{"compound": "NaNbO2", "space_group": "P63/mmc", "method": "r2SCAN meta-GGA", "Fröhlich αe": 0.69, "large-polaron binding energy Ep (electrons) [meV]": 42.5, "Fröhlich coupling constant for holes": 0.57, "binding energy of the large hole polaron [meV]": 34.9, "large-polaron mass m_pol (holes) [m_0]": 0.770}
{"compound": "LiCaN", "space_group": "Pnma", "method": "r2SCAN meta-GGA", "Fröhlich αe": 0.89, "large-polaron binding energy Ep (electrons) [meV]": 58.1, "electron large-polaron effective mass [m_0]": 0.378, "Fröhlich coupling constant for holes": 2.69, "binding energy of the large hole polaron [meV]": 180.8, "large-polaron mass m_pol (holes) [m_0]": 4.993}